Calculated properties

## monoclinic Y2H2SeS3 (No. 6)
HSE06+D3 results
mean Se NN distance: 2.753 Å
mean S NN distance: 1.815 Å